DFT-HSE06 predicts that tetragonal CaTi2Ir2 (I4/mmm) has a lowest zone-centre optic mode frequency (negative when imaginary) of 111.7 1/cm.